With DFT-HSE06, we obtain for Cu migration by the interstitial mechanism in Si (diamond-cubic, charge +1) an activation energy for 3D migration of 0.15 eV. Calculations on interstitial fluorine diffusion in bixbyite indium sesquioxide (1- charge state) with RPA+ on r2SCAN's orbitals (remark: this method missed its lab check) yield an activation energy for 3D migration of 1.79 eV.